Simulation summary

Within r2SCAN, BaPt2P3 (P21/c) (T = 300 K) is found to have a frequency below which heat is carried (50%) of 42 cm-1 and a frequency below which heat is carried (90%) of 143 cm-1.
Within r2SCAN, Sr3Zn7Al2 (R-3m) is found to have a mean Bader charge (Sr) of 1.26 e, a mean Bader charge (Zn) of -0.65 e and a mean Bader charge (Al) of 0.37 e.